HSE06 + SOC run on Mg₂TeSe [#8], free holes finished: thermopower S with 1e+18 carriers/cm³ at room temperature = 590 uV/K, thermopower S with 1e+19 carriers/cm³ at room temperature = 394 uV/K, thermopower S with 1e+20 carriers/cm³ at room temperature = 208 uV/K, thermopower S with 1e+21 carriers/cm³ at room temperature = 33 uV/K
DFT-r2SCAN run on GdNpPO [#26] finished: largest spin magnetic moment in an atom-centered sphere = 6.89 μ_B, altermagnetic stabilisation energy, min E_other − min EAM = -40 meV per magnetic atom
DFT-r2SCAN run on BaSiTeO6 [P312] finished: largest thickness-shear coupling k² = 1.2 %, highest transverse thin-film piezoelectric coefficient e31,f = 0.40 C/m², maximum harvesting FOM (e31,f)²/(ε_0ε_r) = 1.7 GPa
MS2 run on InAlP₂ [#122] finished: formation energy = -0.47 eV/atom
r2SCAN+rVV10 run on PtSe₂ monolayer/Re(0001) finished: Wad (unrelaxed) = 1.77 J m-2, interlayer spacing at the contact = 2.37 angstrom, work function Φ of the contact = 4.99 eV
HSE06 + SOC run on W₇MoSe₁₆ [#187] finished: intrinsic c-axis thermopower at 900 K = -381 uV/K
r2SCAN+U run on Tl₂UF₆ [#71] finished: electric field gradient Vzz at Tl = -3.45 ×10²¹ V/m², Tl-site field-gradient asymmetry parameter = 0.91
DFT-r2SCAN run on Ba₃Pd₂Zn₄ [#12] finished: n(Ba 5p) per atom summed over filled states = 6.0, occupied Ba 5p band center relative to the Fermi level = -14.01 eV, n(Pd 4d) per atom summed over filled states = 9.7, occupied Pd 4d band center relative to the Fermi level = -2.85 eV, n(Zn 3d) per atom summed over filled states = 10, occupied Zn 3d band center relative to the Fermi level = -7.36 eV